| Compound | Symmetry | Functional | Result |
|---|---|---|---|
| HO3Ta | Ima2 | a switching path (energies and Berry phases in r²SCAN+rVV10) | theoretical polarization switching field 10.0 MV/cm |
| Fe6Pt6Sc | C2/m | r2SCAN meta-GGA | density 13.77 g/cc; energy relative to the most stable decomposition products 117 meV/atom; cohesive energy per atom 5.49 eV atom⁻¹; electronic DOS g(E_F) 0.48 per eV per atom |
| B4PSb3 | P-43m | DFT (PBEsol) | atomic volume 16.1 Å3/atom |
| CdNaO2Rb | C2/c | r2SCAN meta-GGA | formation enthalpy -1.31 eV atom⁻¹ |